DFT results

- AgAlSeS (Cc), S vacancy: r²SCAN with HSE06 band edges number of unpaired spins in charge state +2 0.00, number of unpaired spins in charge state 0 0.00, number of unpaired spins in charge state -1 1
- silicon diphosphate (P6₃/m, hexagonal), N_O defect, 2c site (1/3, 2/3, 0.25): r²SCAN with HSE06 band edges number of unpaired spins in charge state +1 2, number of unpaired spins in charge state 0 1, number of unpaired spins in charge state -1 0.00
- SrSiN₂ (P2₁/c, monoclinic), Si_N defect, Wyckoff 4e, x = 0.28, y = 0.73, z = 0.12: r²SCAN with HSE06 band edges (remark: further charges may be stable) number of unpaired spins in charge state +3 0.00, number of unpaired spins in charge state 0 1, number of unpaired spins in charge state -1 0.00
- AgGaSiSe4 (I-4), Ga on Ag's site: r²SCAN+rVV10 with HSE06 band edges (remark: further charges may be stable) number of unpaired spins in charge state +2 0.00, number of unpaired spins in charge state +1 1, number of unpaired spins in charge state 0 0.00
- M-LiTa₃O₈, Hᵢ defect: r²SCAN with HSE06 band edges number of unpaired spins in charge state +1 0.00, number of unpaired spins in charge state 0 1, number of unpaired spins in charge state -1 0.00
- Cd₂SeS (P4̄m2, tetragonal), V_Cd defect: r²SCAN+rVV10 with HSE06 band edges number of unpaired spins in charge state +2 0.00, number of unpaired spins in charge state 0 0.00, number of unpaired spins in charge state -1 1, number of unpaired spins in charge state -2 0.00
- AgCuZnSnTe₄ (I4̄, tetragonal), V_Zn defect: r²SCAN+rVV10 with HSE06 band edges (remark: further charges may be stable) number of unpaired spins in charge state -1 1, number of unpaired spins in charge state -2 0.00
- ceria (cerium(IV) oxide) (Fm3̄m, cubic), Znᵢ defect: r²SCAN with HSE06 band edges (remark: further charges may be stable) number of unpaired spins in charge state +2 0.00, number of unpaired spins in charge state +1 1
- Mg3WO6 (R-3), W on Mg's site: r²SCAN with HSE06 band edges (remark: further charges may be stable) number of unpaired spins in charge state +4 0.00, number of unpaired spins in charge state +3 1, number of unpaired spins in charge state +2 0.00, number of unpaired spins in charge state +1 1, number of unpaired spins in charge state -1 1
- Zn₄BeS₅ (I4̄m2, tetragonal), V_S defect, crystallographic site 2c, frac. coords. [0, 0.5, 0.25]: r²SCAN with HSE06 band edges number of unpaired spins in charge state +2 0.00, number of unpaired spins in charge state 0 0.00, number of unpaired spins in charge state -1 1, number of unpaired spins in charge state -2 0.00